{"formula": "Ga5BAs6", "sg": "Pmm2, #25", "xc": "PET-OMAD-S+D3(BJ) (machine-learned potential)", "unit-cell volume [Å³]": 243.9, "number of atoms in the cell": 12, "volume per atom [Å³]": 20.32}
{"formula": "lithium calcium phosphate (LiCaPO4)", "sg": "I-4, #82", "xc": "r2SCAN+rVV10", "unit-cell volume (Z = 2) [Å³]": 157.2}
{"formula": "GeHf5N8", "sg": "I-4, #82", "xc": "PBE", "unit-cell volume (Z = 2) [Å³]": 415.3}
{"formula": "rhombohedral gallium fluoride", "xc": "PBE", "unit-cell volume (hexagonal axes, Z = 6) [Å³]": 299.6}
{"formula": "Sc3NbSn2C2 (scandium niobium tin carbide)", "sg": "P3m1, #156", "xc": "r2SCAN", "unit-cell volume [Å³]": 139.3, "number of atoms in the cell": 8, "volume per atom [Å³]": 17.41}
{"formula": "hafnium diselenide (HfSe2)", "sg": "P-3m1, #164", "xc": "HSE06+D3", "unit-cell volume (3 atoms) [Å³]": 71.10}
{"formula": "Cr5Fe3 intermetallic", "sg": "Cmmm, #65", "xc": "r2SCAN+rVV10", "unit-cell volume (Z = 2) [Å³]": 180.7}
{"formula": "K3AuS2", "sg": "R32", "xc": "PBEsol", "unit-cell volume (hexagonal axes) [Å³]": 701.6, "number of atoms in the cell": 18, "volume per atom [Å³]": 38.98}
{"formula": "Au2ZnSiTe4", "sg": "I-42m", "xc": "PET-OMAD-S (machine-learned potential)", "unit-cell volume [Å³]": 463.7, "number of formula units Z": 2, "volume per atom [Å³]": 28.98}
{"formula": "ScInGa2O6 (scandium indium gallium oxide)", "sg": "R3, #146", "xc": "PBEsol", "unit-cell volume (hexagonal axes) [Å³]": 325.4, "number of atoms in the cell": 30}
{"formula": "LiAgF6 (lithium silver fluoride)", "sg": "R-3, #148", "xc": "r2SCAN+rVV10", "unit-cell volume (hexagonal axes) [Å³]": 273.6, "number of atoms in the cell": 24}
{"formula": "Ca8P2SbAsI4", "sg": "P-1", "xc": "PBE", "unit-cell volume [Å³]": 508.3, "number of atoms in the cell": 16, "volume per atom [Å³]": 31.77}